Simulation summary

tetragonal C2HfZr [P4/nmm] by GGA-PBEsol → resistivity at 300 K 16.3 μΩ cm
cubic Pt [Fm-3m] by r²SCAN → resistivity at 300 K 10.5 μΩ cm [experiment: resistivity 10 μΩ cm (293 K)]